DFT results

Formula	Symmetry	System	Functional	Remark	Result
orthorhombic C1 O4 Pb2	#19	-	r²SCAN	signs depend on the cell's orientation	piezoelectric constant e14 0.14 C/m2; piezoelectric constant e25 0.02 C/m2; piezoelectric constant e36 -0.13 C/m2
hexagonal CaRh3Sn2 intermetallic	#183	-	r²SCAN	-	ρλ product along the least favorable axis 28.8 ×10⁻¹⁶ Ω m²
tetragonal YbGa2Al2 intermetallic	#139	(001) face, terminated by half a plane of Yb, with Ga beneath	r²SCAN	-	surface energy γ 0.94 J/m2
Ca3MgPd2Ag	Cmcm	-	r2SCAN, Reuss's bound at 300 K	-	bulk modulus in the Reuss approximation at T = 300 K from the r2SCAN meta-GGA 47.8 GPa
orthorhombic Mg1 O4 Se1	#62	oxygen self-interstitial	HSE	-	double donor level (2+/+) above E_v 1.02 eV; double donor level (2+/+) below E_c 4.60 eV; donor level (+/0) above E_v 1.50 eV; donor level (+/0) below E_c 4.13 eV; transition level (0/2−) above E_v 3.79 eV; transition level (0/2−) below E_c 1.84 eV
monoclinic sodium barium chromium fluoride Na2Ba3Cr4F20	#14	-	r2SCAN+U	-	J_s 0.34 T
rhombohedral zinc indium oxide Zn3In2O6	#160	biaxial ε_∥ = -1.5%, (0001) plane	HSE	-	lowest Γ-point phonon frequency excluding acoustic modes (imaginary reported as negative) 54.50 cm-1
orthorhombic scandium bismuth arsenide Sc4BiAs2	#63	-	r²SCAN	-	Sc 3d orbital occupancy per atom 1.8; band center ε_3d − E_F of occupied Sc states -2.15 eV; Bi 6s orbital occupancy per atom 1.7; band center ε_6s − E_F of occupied Bi states -11.30 eV; Bi 6p orbital occupancy per atom 4.0; band center ε_6p − E_F of occupied Bi states -2.86 eV
LaSi2 on GaSb(110)	-	-	r2SCAN with HSE06 band edges	this method failed a lab check: a barrier's change between two contacts on one III–V crystal; this method failed a lab check: a barrier's change between two nitrides or other such compounds on Si or Ge	n-type Schottky barrier height 0.32 eV; p-type Schottky barrier height 0.22 eV
monoclinic Ta2Se3(10-1) on a wurtz-stannite AgCd2GaS4(100) substrate	-	-	r2SCAN+rVV10	-	shortest nearest-neighbour distance across the interface 2.87 angstrom; potential step due to the interface dipole -0.284 eV
tetragonal barium palladium tin arsenide BaPd2SnAs	#139	-	r²SCAN	-	theoretical density 8.00 g/cm3; decomposition energy (negative if stable) 26 meV/atom; E_coh 4.08 eV per atom; electronic density of states at the Fermi level N(E_F) 0.36 per eV per atom
C-type Y2O3	-	vacancy–calcium complex (Va_Y–Ca_Y)	HSE	the host may rearrange around Ca_Y–v_Y(0)	association energy (neutral pair from neutral constituents, positive = bound) 0.88 eV
hexagonal lutetium zinc nitride LuZn3N3	#194	-	r²SCAN	-	electron effective mass 0.15 m₀
GaBP2	P3m1	-0.8% biaxial strain in the (11-20) plane	r²SCAN	-	E(ε) − E(0) 1.843 meV/atom; ⟨σ_∥⟩ (tension positive) -2.359 GPa
rhombohedral C2 Ca1 O6 Sn1	#148	-	r2SCAN shifted to the HSE06 gap	-	index of refraction at 589 nm for light polarized perpendicular to the c-axis 1.96; c-axis refractive index at 589 nm 1.74
tetragonal calcium palladium platinum germanide CaPdPtGe2	#129	-	r²SCAN	-	single-crystal elastic constant C11 152 GPa; single-crystal elastic constant C12 67.1 GPa; single-crystal elastic constant C13 109 GPa; single-crystal elastic constant C33 147 GPa; single-crystal elastic constant C44 37.0 GPa; single-crystal elastic constant C66 19.1 GPa
cubic Be1 Co8 Ga3 Ta3 W1	#221	-	r²SCAN	-	theoretical density 11.71 g/cm3; decomposition energy (negative if stable) 53 meV/atom; E_coh 5.38 eV per atom; electronic density of states at the Fermi level N(E_F) 0.19 per eV per atom
rhombohedral sodium dysprosium selenide NaDySe2	#166	fluorine substituting for selenium	r2SCAN+rVV10 with HSE06 band edges	4f levels left out	donor level (+/0) above E_v 2.58 eV; donor level (+/0) below E_c 0.04 eV
cubic silver manganese chromium sulfide AgMnCr4S8	#216	-	HSE	-	calculated energy gap for one spin direction 2.73 eV
Sc10Ge3Sb3	P-62m	-	r²SCAN	-	shear modulus of elasticity 57.9 GPa; E 142 GPa; Poisson's ratio ν 0.22; theoretical density 4.99 g/cm3; hydrostatic bulk modulus 84.2 GPa; A_U 0.06
tetragonal barium nickel oxide Ba3Ni2O6	#139	biaxial ε_∥ = -1.6%, (100) plane	r²SCAN	-	unit-cell parameter c 21.24 angstrom; theoretical density 6.424 g/cm3; mean nearest-neighbour distance 2.139 angstrom; shortest Ba–neighbor distance in the first coordination shell 2.668 angstrom; longest Ba–neighbour distance in the first coordination sphere 2.818 angstrom; out-of-plane strain ε_⊥ for the (100) orientation 1.619 %
tetragonal Y2MnPt3Al4 intermetallic	#115	neutral vacant aluminum site (site 2 of 3), 30-atom simulation cell, with respect to the elemental phases	MACE-MPA-0 (machine-learned potential)	-	energy of formation 2.19 eV
RbLiGd2S4	Cmcm	-	r²SCAN	-	electron mass parallel to the a-axis 0.38 m₀; effective electron mass in the b direction 0.97 m₀; m_e* along c 2.4 m₀
monoclinic hafnium triselenide (10-1) on a tetragonal AlInAs2(100) [zincblende (110)] substrate	-	-	r2SCAN+rVV10	-	interface separation energy 0.708 J/m2; shortest nearest-neighbour distance across the interface 2.32 angstrom; potential step due to the interface dipole 1.10 eV
rhombohedral tantalum selenide TaSe	#166	-	r2SCAN+rVV10	-	unscreened Drude plasma frequency ħω_p 1.72 eV; smallest eigenvalue of the unscreened plasma frequency tensor 0.66 eV; ħω of the lowest plasmon 8.28 eV; opaque-surface solar absorptance α_sol 57 %; fraction of daylight transmitted by a 10-nm-thick film 25 %; width of the hyperbolic region 0.00 eV
monoclinic thallium dysprosium actinium telluride Tl3Dy2AcTe6	#12	-	r2SCAN+rVV10	-	electron effective mass 0.62 m₀
V4Mo3Pd	P4/mmm	-	r²SCAN	metallic, and in good metals electrons carry most of the heat	ratio of bulk modulus to shear modulus 2.99; longitudinal speed of sound 6.18 km s⁻¹; transverse sound velocity 2.97 km s⁻¹; average speed of sound 3.34 km s⁻¹; T_Debye 410 K; κ_ph,min 1.1 W/(m·K)
rhombohedral ordered Sn0.25Ge0.75Se	#146	-	B3LYP	-	formation enthalpy -0.26 eV per atom
trigonal vanadium molybdenum nitride VMo5N3	#156	-	HSE12s	-	calculated E_gap 0.00 eV
tetragonal CrRh5Cu2 intermetallic	#139	-	r²SCAN	-	magnitude of the Cu quadrupole coupling constant 0.645 MHz; highest-frequency Cu NQR line 0.322 MHz
orthorhombic barium strontium rhodium oxide BaSr2RhO5	#71	-	r²SCAN	-	electron effective mass 3.80 m₀
monoclinic sodium copper neptunium selenide Na2Cu2NpSe4	#12	-	r²SCAN	-	electron DOS effective mass 5.1 m₀; CB effective density of states at 300 K 2.9e+20 cm^-3; ΔE to next CB (same spin) 0.00 eV; hole effective mass m_h* 0.99 m₀; m_h* (DOS) 2.3 m₀; N_V (300 K) 8.9e+19 cm^-3